1. CoIr2Si6 [P-3m1]: MACE-MPA-0 (machine-learned potential) conventional cell volume (9 atoms) 133.2 Å³